First-principles data

[WC] Ni3AgCoCuSn2 [Pm] (remark: another spin order may be lower): net magnetic moment = 0.83 μB per formula unit
[DFT (r2SCAN)] CaMgPt2 [P63/mmc]: net magnetic moment = 0.00 μB per formula unit
[DFT (r2SCAN)] La2Mg6Ag3 [P-62m]: net magnetic moment = 0.46 μB per formula unit
[DFT (r2SCAN)] Pd2Fe3Ni2 [R3m] (remark: another spin order may be lower): net magnetic moment = 11.00 μB per formula unit
[revPBE] rhombohedral TiF3 [R-3c]: net magnetic moment = 1.0 μB per formula unit
[r2SCAN+U] NaMnBO3 [C2/c]: net magnetic moment = 0.00 μB per formula unit
[r2SCAN+U] KAuO [I4/mmm]: net magnetic moment = 0.00 μB per formula unit
[DFT (r2SCAN)] GaAlSi2C2N2 [Pm]: net magnetic moment = 0.00 μB per formula unit
[DFT (r2SCAN)] ScIrO4 [P2/c]: net magnetic moment = 0.00 μB per formula unit
[DFT (r2SCAN)] Zr16O7N17 [P1]: net magnetic moment = 0.00 μB per formula unit
[r2SCAN+U] Ni3PtO5 [C2/m]: net magnetic moment = 0.00 μB per formula unit
[r2SCAN+D4] Li5CuI3Br3 [P31m]: net magnetic moment = 0.00 μB per formula unit
[DFT (r2SCAN)] MnNi4Ir [Cmmm]: net magnetic moment = 6.65 μB per formula unit
[DFT (r2SCAN)] NaAsP2S6 [R3]: net magnetic moment = 0.00 μB per formula unit
[DFT (r2SCAN)] VCrRu [Amm2]: net magnetic moment = 1.05 μB per formula unit
[OFR2] CaMoF6 [Fm-3m] (remark: other calculations of this phase find no net moment): net magnetic moment = 2.0 μB per formula unit